[PBEsol] Sr3Pd3Ga2Sn in Amm2: conventional cell volume = 399.5 Å³, number of formula units Z = 2, volume per atom = 22.20 Å³
[PBEsol] chalcopyrite CuInSe2 in I-42d: volume of the unit cell (Z = 4) = 384.4 Å³
[r2SCAN+U] iron oxide Fe4O5 in I4/m: cell volume (Z = 2) = 184.9 Å³, volume per atom = 10.27 Å³
[SevenNet-l3i5 (machine-learned potential)] ZnCuSn2O6 in R3: volume of the unit cell (hexagonal axes, 30 atoms) = 354.5 Å³, volume per atom = 11.82 Å³
[r2SCAN] Ba(NH2)2 in I41/amd: unit cell volume (28 atoms) = 405.7 Å³, volume per atom = 14.49 Å³
[r2SCAN] Ca2NiAu intermetallic in Amm2: unit cell volume = 188.1 Å³, number of atoms in the cell = 8
[r2SCAN+rVV10] CoBa2I6 in C2/m: conventional cell volume = 688.4 Å³, number of atoms in the cell = 18, volume per atom = 38.24 Å³
[PBEsol] YCuIn3 intermetallic in Fmm2: unit cell volume = 440.9 Å³, number of formula units Z = 4
[vdW-DF-cx] LiRhAl2 in Fm-3m: conventional cell volume = 220.2 Å³, number of formula units Z = 4
[MS0] SiC2N4 in Pn-3m: unit cell volume (Z = 2) = 290.9 Å³
[r2SCAN] HfSiSe in P4/nmm: unit cell volume = 108.3 Å³, number of formula units Z = 2, volume per atom = 18.04 Å³
[r2SCAN+U] strontium nickel oxide Sr3NiO4 in Pmmm: unit-cell volume = 119.1 Å³, number of formula units Z = 1
[PBE] Cd2Be3S4Te in R3m: volume of the conventional unit cell (hexagonal axes) = 608.1 Å³, number of formula units Z = 3
[SCAN+rVV10] Y3PdAl5 in P-62m: unit cell volume (9 atoms) = 183.0 Å³
[r2SCAN] ordered Cs0.5Rb0.5AuF4 in Imm2: volume of the unit cell = 432.8 Å³, number of atoms in the cell = 24, volume per atom = 18.03 Å³
[LDA] CrPb4 intermetallic in Im-3m (remark: not the ground state): unit cell volume (Z = 2) = 265.8 Å³